DFT results

Compound; Space group; Theory; Result
thorium osmium iodide (Th₂OsI); R3̄m; r²SCAN+rVV10; conventional cell volume (hexagonal axes, Z = 3) 373.8 Å³
Mg2Zn3Te5; Imm2; SevenNet-0+D3(BJ) (machine-learned potential); unit cell volume (20 atoms) 600.3 Å³
zinc telluride (ZnTe); -; PBEsol; "volume of the unit cell 223.6 Å³; number of formula units Z 4; volume per atom 27.95 Å³"
mercury sulfide (HgS); R3m; PBEsol; cell volume V (hexagonal axes, Z = 9) 456.6 Å³
KBa2SbO; P4/mmm; r2SCAN; unit cell volume (5 atoms) 153.9 Å³
Li2PbSnS2Se2; C2; TPSS; conventional cell volume (Z = 2) 384.0 Å³
potassium copper iridium hydride (K₂CuIrH₆); P3̄m1; PBEsol; "unit-cell volume 136.3 Å³; number of atoms in the cell 10; volume per atom 13.63 Å³"
zirconium ruthenium oxide (Zr₃RuO); Cmcm; r2SCAN; "volume of the conventional unit cell (20 atoms) 335.9 Å³; volume per atom 16.80 Å³"
intermetallic RuCu; P4/nmm; PBEsol; unit-cell volume (4 atoms) 50.10 Å³
intermetallic Ti₃Ru; Cmcm; PBEsol; unit-cell volume (Z = 4) 242.5 Å³
lithium silver silicide (LiAg₂Si); Fm3̄m; PET-OMat-S (machine-learned potential); volume of the conventional unit cell (16 atoms) 248.5 Å³
osarsite (OsAsS); -; r²SCAN+rVV10; "unit-cell volume 195.3 Å³; number of atoms in the cell 12"
tin lead germanide (SnPb₄Ge₅); I4̄; PBEsol; cell volume (20 atoms) 618.8 Å³
intermetallic Y₅ZrRu₆; Immm; r2SCAN; "unit-cell volume (24 atoms) 458.4 Å³; volume per atom 19.10 Å³"
barium palladium silicide (Ba₂PdSi); P2₁/m; r2SCAN; "unit-cell volume (Z = 4) 507.7 Å³; volume per atom 31.73 Å³"
lithium nickel oxide (Li₃Ni₄O₈); R3̄; r²SCAN+U; conventional cell volume (hexagonal axes, 45 atoms) 399.1 Å³